DFT results

Compound & Space group & Case & Functional & Remark & Result \\
\hline
tetragonal PbTiO3 & P4mm & - & HSE06+BSE & doubtful: the result may have an error that comes from the set-up or the analysis & binding energy of the lowest direct exciton 0.452 eV \\
SrY3Ir8 & R3m & - & r2SCAN & - & mean Bader basin volume (Sr) 15.2 Å³; mean Bader basin volume (Y) 14.1 Å³; mean Bader basin volume (Ir) 20.0 Å³ \\
Bi$_{2}$Sr$_{2}$O$_{2}$Se$_{3}$(001) surface & C2/m, No. 12 & outermost layer a half layer of Se, subsurface Bi, from the bulk band edges & HSE06 & - & surface ionization energy 4.92 eV \\
Tb3Co11B4 & P6/mmm & (0001) surface, ending in 3 Co over TbB2, 3 Co and TbB2 and, on the other side, ending in TbCo2 over 3 Co & r2SCAN & - & mean surface energy 2.14 J/m²; mean tensile surface stress averaged over directions 0.3 N/m \\
AlZn$_{2}$Pt$_{3}$ & Cmmm, No. 65 & - & r2SCAN & - & interband ε2 (0.5 eV) 15; interband ε2 (0.75 eV) 11; interband ε2 (1 eV) 13; interband ε2 (1.25 eV) 14; interband ε2 (1.5 eV) 13; interband ε2 (2 eV) 10 \\
beta-VAgO$_{3}$ & Cm, No. 8 & - & HSE06 & - & calculated least direct gap 2.87 eV; calculated band gap with spin-orbit coupling 2.83 eV \\
Y$_{8}$P$_{3}$Te$_{3}$S & R$\bar{3}$m, No. 166 & - & r²SCAN+rVV10 & - & band centre from the Fermi level (filled shells, Te 5p) -4.07 eV; electrons per atom (filled shells, S 3p) 4.7; band centre from the Fermi level (filled shells, S 3p) -5.23 eV \\
Sr9Cu2Zn4O14 & C2/m & at 300 K & r2SCAN & - & median free path (heat carriers) 36 nm; median speed (heat carriers) 2.5 km/s; median lifetime (heat carriers) 14 ps \\
Mo$_{3}$Cr$_{3}$Si$_{2}$ & R$\bar{3}$, No. 148 & +1% uniaxial strain along [1-100] & r2SCAN & - & mean transverse strain -0.277 % \\
HfZr3Sb4 & R3 & - & r2SCAN & - & unscreened plasma energy of free electrons 3.80 eV; lowest plasmon 17.45 eV; sunlight absorbed by an opaque piece 51 %; daylight through a 10 nm film 25 %; width of hyperbolic range 0.00 eV; mean interband ε2 from 800 to 2500 nm 18 \\
InZn$_{2}$Ca$_{2}$ & Cmmm, No. 65 & - & r2SCAN & - & mean Bader basin volume (Ca) 15.2 Å³; mean Bader basin volume (Zn) 25.0 Å³; mean Bader basin volume (In) 40.0 Å³ \\
TiP2H8Br6 & P-3m1 & - & r²SCAN+rVV10 shifted to the HSE06 gap & - & onset of direct absorption at 1 per μm 2.87 eV; calculated onset above band gap 0.11 eV; onset of direct absorption at 10 per μm 3.01 eV; direct absorption at 589 nm 0.00 per μm; efficiency of an ideal solar cell 0.5 μm thick by direct absorption 6.0 % \\
Fe$_{4}$Nb$_{4}$Si$_{7}$ & I4/mmm, No. 139 & - & r2SCAN & metallic, and in good metals electrons carry most of the heat & bulk over shear modulus 1.51; longitudinal sound speed 7.41 km/s; transverse sound speed 4.40 km/s; mean sound speed 4.87 km/s; Debye temperature 613 K; minimum lattice thermal conductivity 1.6 W/(m K) \\
CdCu$_{2}$GeTeSe$_{3}$ & Cm, No. 8 & N replacing Te (NTe) & r²SCAN+rVV10 with HSE06 band edges & - & transition level above valence band (0/-1) 0.04 eV; transition level below conduction band (0/-1) 0.76 eV \\
BiYCa$_{2}$O$_{6}$ & R3, No. 146 & free carriers (electrons) & HSE06 with spin–orbit coupling & - & highest power factor over relaxation time (300 K) 9.9 ×10¹⁰ W/(m K² s); highest power factor over relaxation time (600 K) 26 ×10¹⁰ W/(m K² s); highest power factor over relaxation time (900 K) 35 ×10¹⁰ W/(m K² s) \\
BaHfB$_{2}$O$_{6}$ & R$\bar{3}$c, No. 167 & Al replacing Hf (AlHf) & r²SCAN with HSE06 band edges & further charges may be stable & zero phonon line (electron capture at charge 0) 5.08 eV; relaxation energy (electron capture at charge 0) 1.33 eV; mean phonon energy (electron capture at charge 0) 86 meV; classical barrier to nonradiative capture (electron capture at charge 0) 2.64 eV; emission peak if radiative (electron capture at charge 0) 3.75 eV; emission width at 300 K (electron capture at charge 0) 0.83 eV \\